First-principles data

1. Y5MgAg4 (P4/mmm): r2SCAN energy above the convex hull 6 meV atom⁻¹, energy of cohesion 3.65 eV per atom, density of states at the Fermi level 0.69 per eV per atom, unenhanced Sommerfeld coefficient γ 16.3 mJ/(mol K²), ρ 6.08 g/cm³
2. neptunium monotelluride (NpTe) (Pm-3m, No. 221): r²SCAN+rVV10 energy above the convex hull 27 meV atom⁻¹, energy of cohesion 4.93 eV per atom, density of states at the Fermi level 0.35 per eV per atom, unenhanced Sommerfeld coefficient γ 1.64 mJ/(mol K²), ρ 10.81 g/cm³, ΔH$_{f}$ (incl. SOC) -1.115 eV per atom
3. YRh$_{2}$PdB (P4/mmm, No. 123): r2SCAN energy above the convex hull 0.0 meV atom⁻¹, energy of cohesion 5.89 eV per atom, density of states at the Fermi level 0.05 per eV per atom, unenhanced Sommerfeld coefficient γ 0.60 mJ/(mol K²), ρ 9.23 g/cm³
4. Mg13In16 (I-43m): r2SCAN energy above the convex hull 53 meV atom⁻¹, energy of cohesion 2.16 eV per atom, density of states at the Fermi level 0.35 per eV per atom, unenhanced Sommerfeld coefficient γ 23.8 mJ/(mol K²), ρ 5.19 g/cm³
5. Y4Ir2In5 (P2/m): r2SCAN energy above the convex hull 60 meV atom⁻¹, energy of cohesion 4.58 eV per atom, density of states at the Fermi level 0.60 per eV per atom, unenhanced Sommerfeld coefficient γ 15.6 mJ/(mol K²), ρ 8.16 g/cm³, ΔH$_{f}$ (incl. SOC) -0.689 eV per atom
6. Ni$_{2}$FeRhO$_{6}$ (R3, No. 146): r²SCAN+U energy above the convex hull 68 meV atom⁻¹, density of states at the Fermi level 0.21 per eV per atom, unenhanced Sommerfeld coefficient γ 4.9 mJ/(mol K²), ρ 6.21 g/cm³
7. CaPt$_{2}$ZnSi (P4/nmm, No. 129): r2SCAN energy above the convex hull 0.0 meV atom⁻¹, energy of cohesion 4.87 eV per atom, density of states at the Fermi level 0.41 per eV per atom, unenhanced Sommerfeld coefficient γ 4.85 mJ/(mol K²), ρ 9.76 g/cm³, ΔH$_{f}$ (incl. SOC) -0.924 eV per atom
8. Fe$_{6}$Ni$_{5}$Ir (Cmmm, No. 65): r2SCAN energy above the convex hull 38 meV atom⁻¹, energy of cohesion 4.96 eV per atom, density of states at the Fermi level 0.71 per eV per atom, unenhanced Sommerfeld coefficient γ 20.2 mJ/(mol K²), ρ 9.80 g/cm³, ΔH$_{f}$ (incl. SOC) -0.095 eV per atom
9. GdCoGe (Pnma, No. 62): r2SCAN energy above the convex hull 37 meV atom⁻¹, energy of cohesion 4.79 eV per atom, density of states at the Fermi level 0.48 per eV per atom, unenhanced Sommerfeld coefficient γ 3.39 mJ/(mol K²), ρ 8.75 g/cm³
10. Hf$_{2}$MoCu (Fm-3m, No. 225): r2SCAN energy above the convex hull 70 meV atom⁻¹, energy of cohesion 5.66 eV per atom, density of states at the Fermi level 0.64 per eV per atom, unenhanced Sommerfeld coefficient γ 6.04 mJ/(mol K²), ρ 12.32 g/cm³, ΔH$_{f}$ (incl. SOC) -0.098 eV per atom
11. CaLa$_{5}$ (P-62m, No. 189): r2SCAN energy above the convex hull 48 meV atom⁻¹, energy of cohesion 3.57 eV per atom, density of states at the Fermi level 1.47 per eV per atom, unenhanced Sommerfeld coefficient γ 20.76 mJ/(mol K²), ρ 5.25 g/cm³
12. NiGe (P63/mmc): r2SCAN energy above the convex hull 28 meV atom⁻¹, energy of cohesion 4.50 eV per atom, density of states at the Fermi level 0.44 per eV per atom, unenhanced Sommerfeld coefficient γ 2.08 mJ/(mol K²), ρ 7.93 g/cm³